First-principles data

According to G0W0@r2SCAN, MgGaF5 (C2221) (gap: G0W0, wavelength: 157, thickness: 500) has a one-shot GW gap E$_{g}$ to which the spectrum is adjusted of 11.05 eV.